Calculated properties

Formula; Space group; Method; Result
ordered Zr0.75Ti0.25Se2; #215; MACE-MPA-0 (machine-learned potential); "volume of the conventional unit cell 285.9 Å³; number of atoms in the cell 12"
SrNbRu2Si2; #99; MACE-MPA-0 (machine-learned potential); "volume of the conventional unit cell (Z = 1) 119.2 Å³; volume per atom 19.87 Å³"
MnFe4Ga; #2; DFT (r2SCAN); volume of the conventional unit cell (Z = 2) 150.1 Å³
Al28Si6P21; #115; DFT (r2SCAN); "volume of the conventional unit cell 1110 Å³; number of formula units Z 1"
FeCoPdAu; #47; EAM (force field); volume of the conventional unit cell (4 atoms) 54.63 Å³
Hg2AsI; R3m; PBE+D3(BJ); volume of the conventional unit cell (hexagonal axes, 12 atoms) 405.9 Å³
ZrMn6GaGe5; #187; DFT (r2SCAN); "volume of the conventional unit cell (Z = 1) 184.6 Å³; volume per atom 14.20 Å³"
BaSrPd2Zn2; #164; MS-B86bl; "volume of the conventional unit cell 154.6 Å³; number of formula units Z 1; volume per atom 25.76 Å³"
Li3BaHg2; #191; DFT (r2SCAN); "volume of the conventional unit cell 149.2 Å³; number of formula units Z 1; volume per atom 24.86 Å³"
ThCoGe3; #107; DFT (PBEsol); "volume of the conventional unit cell 177.5 Å³; number of atoms in the cell 10; volume per atom 17.75 Å³"
La2NiO5; #14; r2SCAN+U; "volume of the conventional unit cell 834.6 Å³; number of formula units Z 8"
Ti3MoPd2; #164; DFT (PBEsol); "volume of the conventional unit cell 181.9 Å³; number of formula units Z 2"
CrVMo2O6; P1; r2SCAN+U; volume of the conventional unit cell (20 atoms) 219.2 Å³
anti-Ruddlesden–Popper Ba4As2O; #139; DFT (r2SCAN); "volume of the conventional unit cell 462.1 Å³; number of formula units Z 2"
Sc3HfC2; #166; DFT (r2SCAN); "volume of the conventional unit cell (hexagonal axes) 620.3 Å³; number of formula units Z 6"
Mg3Zn2Sn; P4/mmm; hybrid DFT (HSE06); volume of the conventional unit cell (6 atoms) 119.7 Å³
Ag3PS4; R3; r2SCANh; volume of the conventional unit cell (hexagonal axes, 24 atoms) 515.3 Å³
Ga2CO; #166; DFT (r2SCAN); volume of the conventional unit cell (hexagonal axes, 24 atoms) 264.9 Å³
YScGa2N4; #160; DFT (PBEsol); "volume of the conventional unit cell (hexagonal axes, 24 atoms) 265.8 Å³; volume per atom 11.08 Å³"
CdZn3Se3Te; #44; DFT (PBEsol); "volume of the conventional unit cell 805.3 Å³; number of formula units Z 4"
Pd3Zn; #225; DFT (LDA); "volume of the conventional unit cell (Z = 4) 221.7 Å³; volume per atom 13.86 Å³"
Hf3AlO; #63; DFT (r2SCAN); "volume of the conventional unit cell 329.6 Å³; number of atoms in the cell 20"
BiNiIn2O6; R3; r2SCAN+U; volume of the conventional unit cell (hexagonal axes, 30 atoms) 381.3 Å³
PdCl3; C2/c; r2SCAN+rVV10; "volume of the conventional unit cell 708.2 Å³; number of atoms in the cell 32"